Computed values

Formula & Space group & Method & Result \\
\hline
SnPt$_2$Zn$_2$O$_8$ & No. 6 & r²SCAN & cell volume V (26 atoms) 293.0 Å³ \\
Ni3AlO6 & P-3m1 & r²SCAN & unit cell volume (40 atoms) 391.6 Å³ \\
Ga$_2$Au$_2$Ca & No. 139 & r²SCAN & unit cell volume (10 atoms) 204.8 Å³; volume per atom 20.48 Å³ \\
Hf$_2$S & No. 194 & r2SCAN+rVV10 & volume of the unit cell (Z = 2) 115.1 Å³ \\
PuScRbBr$_6$ & No. 163 & r2SCAN+U & cell volume V (Z = 2) 700.9 Å³ \\
CoGeO$_3$ & No. 155 & GGA-PBEsol & unit-cell volume (hexagonal axes) 288.5 Å³; number of atoms in the cell 30 \\
Cr$_2$Li$_2$O$_7$ & No. 2 & r2SCAN+rVV10 & unit cell volume 135.4 Å³; number of formula units Z 1 \\
BaMg3Ge8O20 & Pm & r²SCAN & conventional cell volume (Z = 1) 342.1 Å³; volume per atom 10.69 Å³ \\
HfGeSi2O8 & Imm2 & vdW-DF-cx & unit cell volume (Z = 2) 227.2 Å³ \\
NiCuFrF$_6$ & No. 74 & r2SCAN+U & volume of the unit cell 537.1 Å³; number of formula units Z 4; volume per atom 14.92 Å³ \\
CoIrRuTa & No. 47 & SOGGA & volume of the conventional unit cell (Z = 1) 53.94 Å³; volume per atom 13.49 Å³ \\
RbSb$_2$O$_3$I & No. 160 & r2SCAN+rVV10 & unit-cell volume (hexagonal axes) 534.0 Å³; number of atoms in the cell 21; volume per atom 25.43 Å³ \\
hcp Cd & No. 194 & PET-MAD-S 1.6 (machine-learned potential) & unit cell volume (2 atoms) 44.55 Å³ \\
Ni$_5$AsTe$_2$ & No. 139 & r2SCAN+rVV10 & volume of the unit cell (Z = 2) 258.1 Å³; volume per atom 16.13 Å³ \\
NbLi$_3$SeTe$_3$ & No. 160 & MACE-MPA-0+D3(BJ) (machine-learned potential) & unit cell volume (hexagonal axes) 759.4 Å³; number of formula units Z 3 \\
OsIrS4 & P2/m & LDA & cell volume V (Z = 1) 98.07 Å³; volume per atom 16.34 Å³ \\